Q: What does r²SCAN give for calcium disilicide in P63mc?
A: The bare Drude plasma energy is 2.27 eV, the smallest principal value of unscreened ħω_p is 2.17 eV, the lowest volume plasmon energy E_p is 0.58 eV, the interband absorption edge is 0.98 eV, the above-plasmon transparency window width is 0.40 eV and the fraction of incident sunlight absorbed by an opaque specimen is 61 %.

Q: What does HSE give for Ta2V2WCr in P4mm?
A: The lowest Γ-point phonon frequency excluding acoustic modes (imaginary reported as negative) is -34.98 cm⁻¹.

Task: estimate the r2SCAN with HSE06 band edges result for a vacancy on the Sn sublattice in chalcopyrite zinc tin phosphide (remark: further charges may be stable).
Answer: number of unpaired electrons in the +2 charge state 0.00, number of unpaired electrons in the +1 charge state 1 and number of unpaired electrons in the 0 charge state 0.00

Q: What does r2SCAN+U give for Na2CrO4 in Cmcm?
A: The shear modulus μ is 22 GPa and the modulus of elasticity is 57 GPa.

Q: What does HSE give for half-Heusler LuNiBi?
A: The calculated electronic band gap is 0.21 eV.

Q: What does r²SCAN give for Cu2AlBSe4 in I-4?
A: The bulk modulus B is 83 GPa.

Task: estimate the GGA-PBEsol result for CaAu2GeS2Se2 in C2.
Answer: calculated electronic band gap 0.87 eV

Task: estimate the r²SCAN result for YSc2CuAl3Ge2 in Amm2.
Answer: bare Drude plasma energy 3.46 eV, smallest principal value of unscreened ħω_p 2.87 eV, lowest volume plasmon energy E_p 15.69 eV, fraction of incident sunlight absorbed by an opaque specimen 45 %, visible light transmittance of a 10 nm film 20 % and spectral extent of optical hyperbolicity 0.00 eV